Simulation summary

Within r2SCAN, Pt9ZnSn2 (P4/mmm, #123) is found to have an ε_2^inter(3 eV) of 18 and an ε_2^inter(5 eV) of 7.3.
PrNi2Ge2 (I4/mmm, #139) was studied in r2SCAN, where its ε_2^inter(3 eV) equals 9.7 and its ε_2^inter(5 eV) equals 11.
LaY2Pt9 (R-3m, #166) was studied in r2SCAN, where its ε_2^inter(0.5 eV) equals 75, its ε_2^inter(0.75 eV) equals 57, its ε_2^inter(1 eV) equals 42, its ε_2^inter(1.25 eV) equals 42, its ε_2^inter(1.5 eV) equals 34 and its ε_2^inter(2 eV) equals 27.
Within r2SCAN, Y4MgRu2Cu (R-3m, #166) is found to have an ε_2^inter(3 eV) of 11 and an ε_2^inter(5 eV) of 8.0.
Sc6Al2C (Fm-3m, #225) was studied in r2SCAN, where its ε_2^inter(0.5 eV) equals 46, its ε_2^inter(0.75 eV) equals 25, its ε_2^inter(1 eV) equals 17, its ε_2^inter(1.25 eV) equals 25, its ε_2^inter(1.5 eV) equals 20 and its ε_2^inter(2 eV) equals 15.
Within r2SCAN, Zr4N5 (C2/m) is found to have an ε_2^inter(0.5 eV) of 12, an ε_2^inter(0.75 eV) of 16, an ε_2^inter(1 eV) of 8.1, an ε_2^inter(1.25 eV) of 7.0, an ε_2^inter(1.5 eV) of 10 and an ε_2^inter(2 eV) of 0.94.
AcURu2 (R-3m) was studied in r2SCAN, where its ε_2^inter(3 eV) equals 20 and its ε_2^inter(5 eV) equals 12.
CaNi5As3 (Cmcm) was studied in r2SCAN, where its ε_2^inter(3 eV) equals 8.1 and its ε_2^inter(5 eV) equals 6.9.
Mg8Ir (I4/mmm, #139) was studied in r2SCAN, where its ε_2^inter(3 eV) equals 9.1 and its ε_2^inter(5 eV) equals 1.9.
Within r2SCAN, Ca4IrSn8 (Pmm2) is found to have an ε_2^inter(3 eV) of 9.4 and an ε_2^inter(5 eV) of 5.6.
BiSc6S4 (Cmcm, #63) was studied in r2SCAN, where its ε_2^inter(0.5 eV) equals 78, its ε_2^inter(0.75 eV) equals 50, its ε_2^inter(1 eV) equals 31, its ε_2^inter(1.25 eV) equals 26, its ε_2^inter(1.5 eV) equals 21 and its ε_2^inter(2 eV) equals 8.2.
Within r2SCAN, Ba2Au4SnGe3 (P-4m2, #115) is found to have an ε_2^inter(3 eV) of 11 and an ε_2^inter(5 eV) of 7.0.
AgP2 (C2/m, #12) was studied in r2SCAN, where its ε_2^inter(0.5 eV) equals 0.00, its ε_2^inter(0.75 eV) equals 0.00, its ε_2^inter(1 eV) equals 0.37, its ε_2^inter(1.25 eV) equals 2.3, its ε_2^inter(1.5 eV) equals 7.6 and its ε_2^inter(2 eV) equals 16.
Ca2PtB10 (Pbam, #55) was studied in r2SCAN, where its ε_2^inter(0.5 eV) equals 3.2, its ε_2^inter(0.75 eV) equals 1.6, its ε_2^inter(1 eV) equals 1.3, its ε_2^inter(1.25 eV) equals 2.3, its ε_2^inter(1.5 eV) equals 6.9 and its ε_2^inter(2 eV) equals 14.
Within r2SCAN, CaLa2Mg3 (P4/mmm, #123) is found to have an ε_2^inter(0.5 eV) of 79, an ε_2^inter(0.75 eV) of 46, an ε_2^inter(1 eV) of 33, an ε_2^inter(1.25 eV) of 26, an ε_2^inter(1.5 eV) of 23 and an ε_2^inter(2 eV) of 17.
LaMg2Ni2 (C2/m, #12) was studied in r2SCAN, where its ε_2^inter(0.5 eV) equals 63, its ε_2^inter(0.75 eV) equals 45, its ε_2^inter(1 eV) equals 33, its ε_2^inter(1.25 eV) equals 27, its ε_2^inter(1.5 eV) equals 23 and its ε_2^inter(2 eV) equals 17.
Ni6RhPt (P4/mmm) was studied in r2SCAN, where its ε_2^inter(3 eV) equals 11 and its ε_2^inter(5 eV) equals 4.9.
Within r2SCAN, Mg3AgGa4 (Immm, #71) is found to have an ε_2^inter(3 eV) of 9.3 and an ε_2^inter(5 eV) of 2.5.
Ba4PdAu2 (C2/m, #12) was studied in r2SCAN, where its ε_2^inter(0.5 eV) equals 39, its ε_2^inter(0.75 eV) equals 26, its ε_2^inter(1 eV) equals 18, its ε_2^inter(1.25 eV) equals 18, its ε_2^inter(1.5 eV) equals 15 and its ε_2^inter(2 eV) equals 8.0.
Within r2SCAN, HfTiPd4Al2 (P-6m2) is found to have an ε_2^inter(0.5 eV) of 23, an ε_2^inter(0.75 eV) of 28, an ε_2^inter(1 eV) of 21, an ε_2^inter(1.25 eV) of 16, an ε_2^inter(1.5 eV) of 22 and an ε_2^inter(2 eV) of 19.
Ba2Zn3In (Fmmm, #69) was studied in r2SCAN, where its ε_2^inter(3 eV) equals 8.0 and its ε_2^inter(5 eV) equals 4.6.
Within r2SCAN, IrPdIn2 (P4/mmm, #123) is found to have an ε_2^inter(0.5 eV) of 29, an ε_2^inter(0.75 eV) of 21, an ε_2^inter(1 eV) of 9.9, an ε_2^inter(1.25 eV) of 6.3, an ε_2^inter(1.5 eV) of 6.4 and an ε_2^inter(2 eV) of 8.3.
Within r2SCAN, Ta2VMn3 (P4/mmm) is found to have an ε_2^inter(3 eV) of 31 and an ε_2^inter(5 eV) of 14.
Within r2SCAN, NaHg2 (P6/mmm, #191) is found to have an ε_2^inter(0.5 eV) of 0.23, an ε_2^inter(0.75 eV) of 0.18, an ε_2^inter(1 eV) of 0.36, an ε_2^inter(1.25 eV) of 0.87, an ε_2^inter(1.5 eV) of 7.1 and an ε_2^inter(2 eV) of 14.